DFT results

Cu2Ga3Sc2 (Cmcm) by r2SCAN => Bader volume averaged over Sc sites 12.0 Å³, Bader volume averaged over Cu sites 15.6 Å³, Bader volume averaged over Ga sites 20.4 Å³
AuGd3O6 (P-1) by r2SCAN => Bader volume averaged over Gd sites 14.4 Å³, Bader volume averaged over Au sites 17.8 Å³, Bader volume averaged over O sites 13.3 Å³
Ca3Ga2GeSi (Imm2) by r2SCAN => Bader volume averaged over Ca sites 15.3 Å³, Bader volume averaged over Ga sites 24.6 Å³, Bader volume averaged over Ge sites 35.9 Å³, Bader volume averaged over Si sites 35.3 Å³
Rb3Na3ZnF8 (R-3m) by r2SCAN => Bader volume averaged over Rb sites 23.5 Å³, Bader volume averaged over Na sites 8.6 Å³, Bader volume averaged over Zn sites 8.9 Å³, Bader volume averaged over F sites 16.7 Å³
Au3C6CoKN6 (P312) by r2SCAN => Bader volume averaged over K sites 20.7 Å³, Bader volume averaged over Co sites 9.0 Å³, Bader volume averaged over Au sites 26.5 Å³, Bader volume averaged over C sites 11.8 Å³, Bader volume averaged over N sites 19.4 Å³
Br6MoRbTl (P-31c) by r2SCAN+U+rVV10 => Bader volume averaged over Rb sites 29.2 Å³, Bader volume averaged over Tl sites 25.8 Å³, Bader volume averaged over Mo sites 15.1 Å³, Bader volume averaged over Br sites 40.4 Å³
IrNi2Pd (R-3m) by r2SCAN => Bader volume averaged over Ni sites 10.7 Å³, Bader volume averaged over Ir sites 15.2 Å³, Bader volume averaged over Pd sites 14.8 Å³
In2MgPd (Cmcm) by r2SCAN => Bader volume averaged over Mg sites 7.3 Å³, Bader volume averaged over Pd sites 25.7 Å³, Bader volume averaged over In sites 24.1 Å³